Computed values

At the r²SCAN level, Ir4ZnAl3 (Pmmm) shows a real part of the relative permittivity at 633 nm of 2.3 and an imaginary dielectric function ε2(633 nm) of 15.
According to r²SCAN, Rh₂GeSb (Pmc2₁) has a real part of the relative permittivity at 633 nm of 14 and an imaginary dielectric function ε2(633 nm) of 23.
According to r²SCAN, MoMnB₂ (Amm2) has a real part of the relative permittivity at 633 nm of 5.8 and an imaginary dielectric function ε2(633 nm) of 30.
At the r²SCAN level, Ca3Ru2Zn9 (Immm) shows a real part of the relative permittivity at 633 nm of -6.5 and an imaginary dielectric function ε2(633 nm) of 17.
According to r²SCAN, Mn₂SbAs (P6̄m2) has a real part of the relative permittivity at 633 nm of -5.7 and an imaginary dielectric function ε2(633 nm) of 13.
At the r2SCAN+rVV10 level, AcTl₂O (P4/nmm) shows a real part of the relative permittivity at 633 nm of -0.70 and an imaginary dielectric function ε2(633 nm) of 18.
At the r²SCAN level, MgIn₂Ga₄ (Cmmm) shows a real part of the relative permittivity at 633 nm of -44 and an imaginary dielectric function ε2(633 nm) of 25.
According to r²SCAN, Ni₆Sb₂P (P6̄2m) has a real part of the relative permittivity at 633 nm of -3.9 and an imaginary dielectric function ε2(633 nm) of 23.